DFT results

Q: What does MS-B86bl give for ScZrRuIr (Imm2)?
A: The conventional cell volume is 136.1 Å³ and the number of atoms in the cell is 8.

Q: What does MACE-MPA-0+D3(BJ) (machine-learned potential) give for ZnBi₂O₆ (Pmn2₁)?
A: The volume of the conventional unit cell is 246.1 Å³, the number of formula units Z is 2 and the volume per atom is 13.67 Å³.

Q: What does DFT (r2SCAN) give for Ti₃Mn₈Sn₅ (Pm3̄m)?
A: The unit-cell volume is 272.2 Å³ and the number of atoms in the cell is 16.

Task: estimate the PBE+U result for LiFeO₂ (Fd3̄m).
Answer: unit cell volume (Z = 16) 600.3 Å³ and volume per atom 9.380 Å³

Q: What does DFT (r2SCAN) give for Zr₂CuSn (P4/mmm)?
A: The unit cell volume (4 atoms) is 78.54 Å³.

Q: What does DFT (r2SCAN) give for Cd₃ZnSe₄ (Pmc2₁)?
A: The cell volume V is 435.6 Å³ and the number of formula units Z is 2.

Task: estimate the DFT (r2SCAN) result for Zr₄TiC₄N (Imm2).
Answer: unit-cell volume (20 atoms) 247.2 Å³

Q: What does DFT-LDA give for LuHBrI (P3̄m1)?
A: The volume of the unit cell (8 atoms) is 172.6 Å³.